Task: estimate the r²SCAN result for Ti₂VMoB₈ (R3m, No. 160).
Answer: volume of the unit cell (hexagonal axes, 36 atoms) 310.0 Å³

Q: What does r²SCAN+rVV10 give for SiTe₃ (Cc, No. 9)?
A: The unit cell volume (Z = 4) is 549.6 Å³ and the volume per atom is 34.35 Å³.

Task: estimate the GGA-PBE result for LiY₂Al (Fm3̄m, No. 225).
Answer: volume of the conventional unit cell 389.1 Å³ and number of atoms in the cell 16

Q: What does r²SCAN+rVV10 give for Zn₅Te₃Se₂ (C2, No. 5)?
A: The unit-cell volume is 1029 Å³ and the number of formula units Z is 4.

Q: What does r²SCAN give for Hf3ZrS2 (P-3m1)?
A: The unit cell volume (12 atoms) is 234.7 Å³.

Q: What does LAK give for Zr₄TaNbSi₄ (P4/m, No. 83)?
A: The unit-cell volume is 182.0 Å³, the number of atoms in the cell is 10 and the volume per atom is 18.20 Å³.

Task: estimate the r²SCAN+rVV10 result for Li₂TeS₃ (P2₁/c, No. 14).
Answer: cell volume V 481.4 Å³ and number of formula units Z 4

Q: What does GGA-PBE give for Pb₃ZrTi₂Se₉ (P3̄m1, No. 164)?
A: The unit-cell volume is 413.8 Å³, the number of formula units Z is 1 and the volume per atom is 27.58 Å³.

Task: estimate the HSE12s result for hexagonal close-packed La.
Answer: unit cell volume (2 atoms) 80.18 Å³

Q: What does PET-OMAD-S (machine-learned potential) give for Hf₂SnTe₃H₆ (Cm, No. 8)?
A: The volume of the conventional unit cell (24 atoms) is 345.0 Å³ and the volume per atom is 14.38 Å³.

Q: What does r²SCAN+D3(BJ)-ATM give for Ba (Cmcm, No. 63)?
A: The conventional cell volume is 250.6 Å³ and the number of atoms in the cell is 4.

Q: What does r²SCAN give for K2NaSbO4 (I-4)?
A: The unit cell volume (16 atoms) is 289.9 Å³.

Q: What does r²SCAN give for Hf₅Sn₃C (P6₃/mcm, No. 193)?
A: The volume of the unit cell (18 atoms) is 350.1 Å³.

Q: What does PET-OMat-S+D3(BJ) (machine-learned potential) give for KInSbH (R3m, No. 160)?
A: The volume of the unit cell (hexagonal axes) is 341.3 Å³ and the number of atoms in the cell is 12.

Q: What does r²SCAN give for CdHg4S2Se3 (Cm)?
A: The conventional cell volume is 561.3 Å³ and the number of formula units Z is 2.

Q: What does GGA-PBEsol give for Ga4Sc3AlP8 (Fmm2)?
A: The unit cell volume (64 atoms) is 1413 Å³ and the volume per atom is 22.08 Å³.

Task: estimate the r²SCAN result for Ti₁₀Zn₈AlGa (I4/mmm, No. 139).
Answer: volume of the conventional unit cell (40 atoms) 610.9 Å³ and volume per atom 15.27 Å³

Q: What does r²SCAN give for InGa₃AsBi₃ (Amm2, No. 38)?
A: The unit cell volume is 497.4 Å³ and the number of formula units Z is 2.

Q: What does r²SCAN+rVV10 give for Au₅GaP (P4/mmm, No. 123)?
A: The unit-cell volume is 122.7 Å³ and the number of atoms in the cell is 7.

Task: estimate the GGA-PBEsol result for Ba₂SrZr₃O₉ (Cmm2, No. 35).
Answer: unit cell volume 434.0 Å³ and number of formula units Z 2

Q: What does MACE-MPA-0 (machine-learned potential) give for BaPbTi₂O₆ (Fm3̄m, No. 225)?
A: The conventional cell volume is 513.8 Å³, the number of formula units Z is 4 and the volume per atom is 12.84 Å³.

Q: What does GGA-PBEsol give for Ge₃Si₅ (R3m, No. 160)?
A: The conventional cell volume (hexagonal axes) is 502.9 Å³ and the number of formula units Z is 3.

Task: estimate the SevenNet-0 (machine-learned potential) result for Pb2HfTiO6 (I4/m).
Answer: volume of the unit cell 266.5 Å³ and number of atoms in the cell 20

Task: estimate the r²SCAN+rVV10 result for MgZr2O5 (P21/c).
Answer: unit-cell volume 707.2 Å³ and number of formula units Z 8